Formula & Space group & Functional & Result \\
\hline
C15b ZrCu$_5$ & - & DFT (r2SCAN) & ħω_p 4.2 eV; rms Fermi velocity 0.39 ×10⁶ m/s; N_↑(E$_F$) + N_↓(E$_F$) 0.60 per eV per atom; electron–phonon mass-enhancement parameter λ 0.47; electron-phonon coupling parameter for transport 0.47; phonon energy at 50% of the integrated transport EPC strength λ$_{tr}$ 16 meV \\
Sc$_5$AsSe$_4$ & #71 & DFT (r2SCAN) & ħω_p 5.2 eV; rms Fermi velocity 0.62 ×10⁶ m/s; Allen–Dynes logarithmically averaged phonon energy 15 meV; coupling-weighted RMS phonon energy 18 meV; λ⟨(ħω)²⟩ 190 meV²; median phonon energy weighted by α²F(ω)/ω 15 meV \\
Zr$_4$CuP & #124 & DFT (r2SCAN) & ħω_p 3.1 eV; rms Fermi velocity 0.32 ×10⁶ m/s; N_↑(E$_F$) + N_↓(E$_F$) 0.68 per eV per atom; electron–phonon mass-enhancement parameter λ 0.45; electron-phonon coupling parameter for transport 0.49; phonon energy at 50% of the integrated transport EPC strength λ$_{tr}$ 17 meV \\
LaRh$_3$Si$_2$ & #74 & DFT (r2SCAN) & ħω_p 2.7 eV; rms Fermi velocity 0.54 ×10⁶ m/s; N_↑(E$_F$) + N_↓(E$_F$) 0.15 per eV per atom; electron–phonon mass-enhancement parameter λ 0.13; electron-phonon coupling parameter for transport 0.12; phonon energy at 50% of the integrated transport EPC strength λ$_{tr}$ 15 meV \\